Computed values

rhombohedral V$_{2}$ZnN (R$\bar{3}$m, no. 166); PBEsol+DMFT; electronic specific-heat coefficient γ 6.800 mJ/(mol K²)
monoclinic FeIr$_{3}$ (P2/m, no. 10); PBEsol+DMFT; electronic specific-heat coefficient γ 24.640 mJ/(mol K²)
cubic RhPdCuSb (F$\bar{4}$3m, no. 216); r²SCAN; distance to the convex hull 88 meV/atom; atomization energy per atom 4.25 eV atom⁻¹; total DOS at the Fermi energy 0.55 per eV per atom; bare Sommerfeld coefficient 5.20 mJ/(mol K²); crystal density 10.83 g/cm3; formation enthalpy with spin-orbit coupling -0.249 eV atom⁻¹
tetragonal MgTiPt$_{6}$ (P4/mmm, no. 123); r²SCAN; distance to the convex hull 0.0 meV/atom; atomization energy per atom 5.88 eV atom⁻¹; total DOS at the Fermi energy 0.65 per eV per atom; bare Sommerfeld coefficient 12.32 mJ/(mol K²); crystal density 17.12 g/cm3; formation enthalpy with spin-orbit coupling -0.800 eV atom⁻¹
tetragonal BaMg$_{2}$PdZn (P4/mmm, no. 123); r²SCAN; distance to the convex hull 85 meV/atom; atomization energy per atom 2.52 eV atom⁻¹; total DOS at the Fermi energy 0.52 per eV per atom; bare Sommerfeld coefficient 6.15 mJ/(mol K²); crystal density 4.58 g/cm3
hexagonal Ti$_{3}$V$_{2}$Ge$_{3}$ (P6$_{3}$/mcm, no. 193); r²SCAN+DMFT at 600 K with a fixed double counting; proportion of states on the magnetic ions at the poorer edge of the DMFT band gap, defined as 0 if the gap is absent or set by a broad band 0.00 %; electronic heat capacity coefficient by DMFT 18.64 mJ/(mol K²)
hexagonal Cu (P6/mmm, no. 191); r²SCAN; distance to the convex hull 83 meV/atom; atomization energy per atom 3.81 eV atom⁻¹; total DOS at the Fermi energy 0.29 per eV per atom; bare Sommerfeld coefficient 0.68 mJ/(mol K²); crystal density 9.07 g/cm3; vs lab value: Cu (Fm-3m): cohesive energy = 3.5 eV per atom (0 K), Sommerfeld coefficient = 0.687 mJ/(mol K²) (low-temperature calorimetry); Cu (phase not stated): density = 8.96 g/cm³ (cubic)
hexagonal RuAl$_{5}$ (P$\bar{6}$2m, no. 189); PBEsol+DMFT; electronic specific-heat coefficient γ 5.442 mJ/(mol K²)
cubic NbIrSi (F$\bar{4}$3m, no. 216); r²SCAN; lowest optical phonon frequency at Γ (imaginary shown as negative) 234.9 cm^-1; orientation-averaged linear thermal expansion coefficient α$_{L}$(300 K) 5.023 10⁻⁶/K; mode-averaged Grüneisen parameter at T = 300 K 1.538; C$_{p}$(300 K) 67.62 J/(mol K); entropy at 298.15 K 78.66 J/(mol K)
Sr2Rh3Mg (R-3m); PBEsol+DMFT; electronic specific-heat coefficient γ 7.818 mJ/(mol K²)
tetragonal Hf$_{2}$RhAu (P4/mmm, no. 123); r²SCAN; distance to the convex hull 120 meV/atom; atomization energy per atom 6.05 eV atom⁻¹; total DOS at the Fermi energy 0.77 per eV per atom; bare Sommerfeld coefficient 7.20 mJ/(mol K²); crystal density 14.9 g/cm3; formation enthalpy with spin-orbit coupling -0.669 eV atom⁻¹
orthorhombic Co$_{5}$Ge$_{3}$ (Cmmm, no. 65); PBEsol+DMFT; electronic specific-heat coefficient γ 26.944 mJ/(mol K²)
tetragonal Sc$_{5}$Co$_{2}$Ir (I4/mcm, no. 140); r²SCAN; distance to the convex hull 66 meV/atom; atomization energy per atom 5.02 eV atom⁻¹; total DOS at the Fermi energy 0.64 per eV per atom; bare Sommerfeld coefficient 12.16 mJ/(mol K²); crystal density 6.03 g/cm3; formation enthalpy with spin-orbit coupling -0.430 eV atom⁻¹
rhombohedral Mg$_{2}$MnSnO$_{6}$ (R3, no. 146); r²SCAN+U; constant-volume heat capacity (Cv, 50 K) 11 J/(mol K); constant-volume heat capacity (Cv, 100 K) 50 J/(mol K); constant-volume heat capacity (Cv, 200 K) 134 J/(mol K); constant-volume heat capacity (Cv, 298 K) 181 J/(mol K); constant-volume heat capacity (Cv, 600 K) 229 J/(mol K); constant-volume heat capacity (Cv, 1000 K) 242 J/(mol K)
orthorhombic La$_{2}$IrGe$_{3}$ (Fmmm, no. 69); r²SCAN; distance to the convex hull 0.0 meV/atom; atomization energy per atom 5.37 eV atom⁻¹; total DOS at the Fermi energy 0.32 per eV per atom; bare Sommerfeld coefficient 4.50 mJ/(mol K²); crystal density 8.27 g/cm3; formation enthalpy with spin-orbit coupling -0.932 eV atom⁻¹
tetragonal VIr$_{3}$In$_{2}$ (P4/mmm, no. 123); PBEsol+DMFT; electronic specific-heat coefficient γ 12.948 mJ/(mol K²)